* AlTeBr3Cl4 (space group No. 198): HSE06+D3 total magnetic moment per formula unit 0.00 μB
* CsLi2Cl3 (space group No. 139): r²SCAN+rVV10 total magnetic moment per formula unit 0.00 μB
* Bi2RuFeO6 (space group R3): PBE (remark: another spin order may be lower) total magnetic moment per formula unit 3.84 μB
* Ag8Ga7BO16 (space group No. 12): r²SCANh total magnetic moment per formula unit 0.00 μB
* Pt2Al (space group Fm-3m): PBE total magnetic moment per formula unit 0.00 μB
* Ir3Co (space group No. 139): HSE06 total magnetic moment per formula unit 2.75 μB
* MoO3·2H2O (space group No. 8): r²SCAN+D4 total magnetic moment per formula unit 0.00 μB
* YBr3 (space group No. 70): r²SCAN+D4 total magnetic moment per formula unit 0.00 μB
* palmierite-type Ba3V2O8: r2SCAN total magnetic moment per formula unit 0.00 μB
* Mn(OH)3 (space group P1): r²SCAN+rVV10 total magnetic moment per formula unit 0.00 μB
* Ba3CaSn2O9 (space group No. 164): r2SCAN total magnetic moment per formula unit 2.00 μB
* CuSeCN (space group No. 160): HSE06 total magnetic moment per formula unit 0.00 μB
* La4Mg (space group No. 139): r2SCAN total magnetic moment per formula unit 0.7 μB
* NaEuP3O9 (space group No. 2): r2SCAN total magnetic moment per formula unit 7.0 μB
* In5Se8 (space group No. 111): r2SCAN (remark: the magnetic order is undecided) total magnetic moment per formula unit 1.00 μB
* Ta2PtSn3 (space group No. 115): r2SCAN total magnetic moment per formula unit 0.00 μB